niobium beryllium silicide Nb₃Be₂Si₂ (Immm) / r2SCAN, harmonic / ratio of the lowest phonon gap's upper edge to its lower (1 if there is no gap) by r2SCAN: 1.35 / zero-point energy by r2SCAN: 65.4 meV per atom / vibrational entropy at 298 K by r2SCAN: 130.9 J/(mol K)
Ru-Ni-Cu compound RuNi₃Cu₄ (Cmm2) / PBEsol+DMFT / electronic heat capacity coefficient γ: 48.176 mJ/(mol K²)
La-Cu-Au-Sn compound La₂Cu₄AuSn₃ (P4̄m2) / r2SCAN / energy above hull: 39 meV/atom / cohesive energy: 4.16 eV/atom / states at Fermi level: 0.44 per eV per atom / unenhanced Sommerfeld coefficient: 10.4 mJ/(mol K²) / density: 8.62 g/cm³ / formation energy with spin-orbit coupling: -0.500 eV/atom
ScPSe₄ (C2/m) / r2SCAN+rVV10 / isochoric heat capacity (50 K): 48.6 J/(mol K) / isochoric heat capacity (100 K): 90.6 J/(mol K) / isochoric heat capacity (200 K): 124.8 J/(mol K) / isochoric heat capacity (298 K): 136.8 J/(mol K) / isochoric heat capacity (600 K): 146.4 J/(mol K) / isochoric heat capacity (1000 K): 148.2 J/(mol K)
LaSc3Al8 (P3m1) / r2SCAN / energy above hull: 46 meV/atom / cohesive energy: 4.22 eV/atom / states at Fermi level: 0.56 per eV per atom / unenhanced Sommerfeld coefficient: 15.8 mJ/(mol K²) / density: 3.53 g/cm³
Cr-jarosite KCr₃(SO₄)₂(OH)₆ / r2SCAN+U / isochoric heat capacity (50 K): 44 J/(mol K) / isochoric heat capacity (100 K): 135 J/(mol K) / isochoric heat capacity (200 K): 281 J/(mol K) / isochoric heat capacity (298 K): 377 J/(mol K) / isochoric heat capacity (600 K): 515 J/(mol K) / isochoric heat capacity (1000 K): 572 J/(mol K)
Zr-Ir-In compound Zr₁₂IrIn₃ (P4/mmm) / r2SCAN / energy above hull: 75 meV/atom / cohesive energy: 5.45 eV/atom / states at Fermi level: 0.96 per eV per atom / unenhanced Sommerfeld coefficient: 36.0 mJ/(mol K²) / density: 7.79 g/cm³ / formation energy with spin-orbit coupling: -0.296 eV/atom
Sc-Pd-Cu-Au compound ScPdCuAu (I4̄m2) / r2SCAN / energy above hull: 68 meV/atom / cohesive energy: 4.49 eV/atom / states at Fermi level: 0.38 per eV per atom / unenhanced Sommerfeld coefficient: 3.56 mJ/(mol K²) / density: 10.86 g/cm³ / formation energy with spin-orbit coupling: -0.638 eV/atom
Cu-Au-Zn compound CuAu₂Zn (P4/mmm) / r2SCAN / energy above hull: 8 meV/atom / cohesive energy: 3.20 eV/atom / states at Fermi level: 0.26 per eV per atom / unenhanced Sommerfeld coefficient: 2.48 mJ/(mol K²) / density: 14.44 g/cm³ / formation energy with spin-orbit coupling: -0.152 eV/atom
Ti4Fe4Si7 (I4/mmm) / r2SCAN / energy above hull: 0.0 meV/atom / cohesive energy: 5.27 eV/atom / states at Fermi level: 0.46 per eV per atom / unenhanced Sommerfeld coefficient: 16.1 mJ/(mol K²) / density: 5.24 g/cm³
Ba₆TeSe₅ (C2/m) / r2SCAN+rVV10 / isochoric heat capacity (50 K): 168 J/(mol K) / isochoric heat capacity (100 K): 254 J/(mol K) / isochoric heat capacity (200 K): 287 J/(mol K) / isochoric heat capacity (298 K): 294 J/(mol K) / isochoric heat capacity (600 K): 298 J/(mol K) / isochoric heat capacity (1000 K): 299 J/(mol K)
SnAsS (P1̄) / r2SCAN+rVV10, harmonic / ratio of the lowest phonon gap's upper edge to its lower (1 if there is no gap) by r2SCAN: 1.1 / zero-point energy by r2SCAN: 31.5 meV per atom / vibrational entropy at 298 K by r2SCAN: 110.1 J/(mol K)